r²SCAN+rVV10 run on tetragonal InGaAs₂(100) [zincblende (110)] on a rhombohedral RbTbSe₂(101̄4) substrate finished: work of interfacial separation = 0.57 J/m2, shortest interfacial contact distance = 2.76 angstrom, interface dipole (ID) = 1.02 eV
r²SCAN+rVV10 run on hexagonal WSe₂(0001) on a tetragonal BaTiO₃(100) substrate finished: work of interfacial separation = 0.54 J/m2, shortest interfacial contact distance = 2.96 angstrom, interface dipole (ID) = -0.32 eV
r²SCAN+rVV10 run on hexagonal LiPd(0001) on a rhombohedral Bi₄Se₃(0001) substrate finished: work of interfacial separation = 1.39 J/m2, shortest interfacial contact distance = 2.37 angstrom, work function difference (LiPd minus Bi₄Se₃) = -1.29 eV
r²SCAN+rVV10 run on cubic GeTe(110) on a cubic TiNiSn(110) substrate finished: work of interfacial separation = 2.24 J/m2, shortest interfacial contact distance = 2.50 angstrom, interface dipole (ID) = 0.307 eV
r²SCAN+rVV10 run on Pm-3m HoHg(111) on R-3m Bi(0001) finished: work of interfacial separation = 1.79 J/m2, shortest interfacial contact distance = 3.06 angstrom, work function difference (HoHg minus Bi) = -1.27 eV
r²SCAN+rVV10 run on cubic CoSi(110) on a monoclinic InTaO₄(110) substrate (remark: this method failed a lab check: work of separation) finished: work of interfacial separation = 1.46 J/m2
r²SCAN+rVV10 run on Au(001) on TiO2-ended BaTiO3(001) (cubic perovskite structure) (remark: this method failed a lab check: a work of adhesion's change between two substrates) finished: work of separation (WoS) = 1.00 J/m2, work of adhesion (lesser of the work of separation and twice the metal surface energy) = 1.00 J/m2, contact angle (CA) = 107 degrees
r²SCAN+rVV10 run on tetragonal Tb₂O₂Te(102) on a hexagonal CdS(101̄0) substrate finished: work of interfacial separation = 0.802 J/m2, shortest interfacial contact distance = 2.24 angstrom, interface dipole (ID) = -1.38 eV
r²SCAN+rVV10 run on tetragonal TiSb₂(112) on a fcc Rh(111) substrate finished: work of interfacial separation = 3.29 J/m2, shortest interfacial contact distance = 2.55 angstrom, work function difference (TiSb₂ minus Rh) = -0.727 eV
r²SCAN+rVV10 run on α-GaGeTe(0001) on a tetragonal BaSe₃(100) substrate finished: work of interfacial separation = 0.314 J/m2, shortest interfacial contact distance = 3.29 angstrom, interface dipole (ID) = -0.214 eV
r²SCAN+rVV10 run on cubic Fe(111) on a monoclinic Pt₆Si₅(001) substrate finished: work of interfacial separation = 4.11 J/m2, shortest interfacial contact distance = 2.36 angstrom, work function difference (Fe minus Pt₆Si₅) = -1.28 eV
r²SCAN+rVV10 run on Pmmn Ag3Sn(100) on Fm-3m Li2S(111) (remark: this method failed a lab check: work of separation) finished: work of interfacial separation = 0.438 J/m2
r²SCAN+rVV10 run on Pnnm CuSe2(010) on Fm-3m TaN(100), fit 2 finished: work of interfacial separation = 1.75 J/m2, shortest interfacial contact distance = 2.61 angstrom, work function difference (CuSe₂ minus TaN) = 2.26 eV
r²SCAN+rVV10 run on orthorhombic BaNb₂O₆(001) on a rhombohedral Cs₂O(101̄4) substrate finished: work of interfacial separation = 1.78 J/m2, shortest interfacial contact distance = 1.79 angstrom, interface dipole (ID) = 2.29 eV
r²SCAN+rVV10 run on rhombohedral Y₂C(0001) on a cubic YP(100) substrate finished: work of interfacial separation = 1.71 J/m2, shortest interfacial contact distance = 2.86 angstrom, work function difference (Y₂C minus YP) = 0.0915 eV
r²SCAN+rVV10 run on monoclinic As₂Te₃(001) on a rhombohedral RbSmO₂(0001) substrate finished: work of interfacial separation = 0.32 J/m2, shortest interfacial contact distance = 3.44 angstrom, interface dipole (ID) = 2.84 eV